Computed values

When HfZr2Pt2NiAl3 (space group Cm) is calculated with PBEsol, the unit cell volume (36 atoms) is 601.1 Å³ and the volume per atom is 16.70 Å³.
We ran HSE06 on CuAgTiZr (space group #99) and found that its unit cell volume is 68.91 Å³, its number of atoms in the cell is 4 and its volume per atom is 17.23 Å³.
We ran PET-OMat-S (machine-learned potential) on hexagonal Na3Sb (space group #194) and found that its unit cell volume is 239.3 Å³, its number of formula units Z is 2 and its volume per atom is 29.92 Å³.
We ran HSE06 on Ga4Au2Sc3 (space group #12) and found that its unit cell volume is 329.2 Å³ and its number of atoms in the cell is 18.
We ran r2SCAN on GaIn2As3 (space group #119) and found that its unit cell volume is 318.1 Å³ and its number of atoms in the cell is 12.
When Cd2PbS2Te (space group P3m1) is calculated with TPSSh, the unit cell volume (6 atoms) is 194.7 Å³ and the volume per atom is 32.45 Å³.
We ran r2SCAN on MgCd3Pd6Si2 (space group R3m) and found that its unit cell volume (hexagonal axes) is 587.3 Å³, its number of formula units Z is 3 and its volume per atom is 16.31 Å³.
When WSiC2 (space group P-4m2) is calculated with r2SCAN, the unit cell volume (4 atoms) is 47.16 Å³.